Calculated properties

crystal & space group & case & theory & remark & total magnetic moment per atom [Bohr magnetons per atom] \\
\hline
heterosite FePO$_{4}$ & - & - & r2SCAN+U & - & 0.0 \\
SrOs$_{4}$B$_{4}$ & P4$_{2}$/n & - & r²SCAN & - & 0.0 \\
FeNi$_{7}$ & Fm$\bar{3}$m & - & r²SCAN & - & 1.0 \\
Ag$_{2}$SnTeSe$_{2}$ & Cmc2$_{1}$ & - & HSE06+D3 & - & 0.0 \\
MgZnS$_{2}$ & P$\bar{4}$m2 & - & r²SCAN & - & 0.0 \\
Sb2Te3 & P-3m1 & - & vdW-DF3-opt2 & - & 0.0 \\
Sr2ZnSn3 & P63/mmc & - & r²SCAN & - & 0.0 \\
TaRuCoGa & F-43m & -1% biaxial strain in the (111) plane & GGA-PBEsol & - & 0.2 \\
Mo$_{4}$Cr$_{5}$ & I4/mmm & - & r²SCAN & - & 0.0 \\
Fe$_{2}$ZrSn$_{2}$ & I4/mmm & - & LDA (VWN) & - & 1.0 \\
Ti$_{7}$In$_{2}$Ga$_{2}$B$_{8}$ & Pmn2$_{1}$ & - & r²SCAN & - & 0.0 \\
Ni2MnGe & I4/mmm & - & r²SCAN & - & 1.2 \\
Na8I3Br4 & C2/m & - & r2SCAN+rVV10 & - & 0.1 \\
La$_{5}$AgSn$_{2}$ & I4/mmm & - & r²SCAN & - & 0.0 \\
Mo$_{4}$MnGaSe$_{8}$ & F$\bar{4}$3m & -2% equibiaxial strain in (111) & HSE & - & 0.3 \\
AgMnAlTe$_{3}$ & Cm & - & r²SCAN & not the ground state & 0.8 \\
MnCo$_{2}$ & P$\bar{3}$m1 & - & r²SCAN & - & 2.4 \\
Rb$_{2}$CaHfO$_{4}$ & Pbcm & - & r2SCAN+rVV10 & - & 0.0 \\
Mg$_{3}$MnNi$_{4}$ & Im$\bar{3}$m & - & r²SCAN & - & 0.7 \\
ErPt & P6$_{3}$/mmc & - & GGA-PBEsol & 4f moments left out & 0.0 \\
CuHg3O4 & P-4 & - & r2SCAN+U & the magnetic order is undecided & 0.0 \\
Ta$_{3}$CrRu$_{4}$ & Im$\bar{3}$m & - & PBEsol+SOC & - & 0.5 \\
Co$_{2}$N & Pn$\bar{3}$m & - & r²SCAN & - & 0.0 \\
VAu & P4/nmm & at 8 GPa & r²SCAN & - & 0.4 \\